Computed values

Crystal  Symmetry  Method  Result
rhombohedral Ga$_2$NAs  R3m, rhombohedral  DFT (PBEsol)  cell volume V (hexagonal axes, 12 atoms) 200.0 Å³; volume per atom 16.67 Å³
tetragonal SbI$_2$  I4/mmm, tetragonal  vdW-DF-cx  conventional cell volume 191.9 Å³; number of atoms in the cell 6